DFT results

ZrPdNiAl in F-43m, No. 216 was studied in SevenNet-0 (machine-learned potential), where its lowest optical phonon at the zone centre (negative if imaginary) equals 61.55 cm⁻¹.
Within DFT-PBEsol, InAl₂SbAs₂ in Immm, No. 71 is found to have a lowest optical phonon at the zone centre (negative if imaginary) of -99.47 cm⁻¹.
Within rev-vdW-DF2, SiP in P-3m1, No. 164 (biaxially strained by -0.5% in the (0001) plane) is found to have a lowest optical phonon at the zone centre (negative if imaginary) of 106.6 cm⁻¹, a mean lattice thermal conductivity at 300 K of 59.52 W/(m K), a lattice thermal conductivity across the c axis at 300 K of 87.09 W/(m K), a lattice thermal conductivity along the c axis at 300 K of 4.359 W/(m K) and a mean lattice thermal conductivity at 300 K with a single isotope of each element of 60.94 W/(m K).
Within DFT-r2SCAN, Mn₂N in P6₃/mmc, No. 194 is found to have a lowest optical phonon at the zone centre (negative if imaginary) of 166.6 cm⁻¹.
ilmenite-type NiTiO₃ (+4.5% strain along [1-100], no Poisson relaxation) was studied in DFT-HSE06 (remark: not the ground state), where its lowest optical phonon at the zone centre (negative if imaginary) equals 171.7 cm⁻¹.
Mg₃Mn₃Se₄Te₂ in P3m1, No. 156 (biaxially strained by +1% in the (0001) plane) was studied in DFT-r2SCAN (remark: not the ground state), where its lowest optical phonon at the zone centre (negative if imaginary) equals 24.46 cm⁻¹.
ZrZnInAl in Pmmm, No. 47 was studied in DFT-PBEsol, where its lowest optical phonon at the zone centre (negative if imaginary) equals 123.9 cm⁻¹, its electron-phonon coupling constant λ equals 0.178 and its electrons' mean free path at 300 K equals 21.65 nm.
Within DFT-PBEsol, B₃As₂Sb in I-4m2, No. 119 (+4.5% [001]/[110] shear strain) is found to have a lowest optical phonon at the zone centre (negative if imaginary) of 131.7 cm⁻¹, a mean lattice thermal conductivity at 300 K of 267.6 W/(m K), a lattice thermal conductivity across the c axis at 300 K of 319.5 W/(m K) and a mean lattice thermal conductivity at 300 K with a single isotope of each element of 318.9 W/(m K).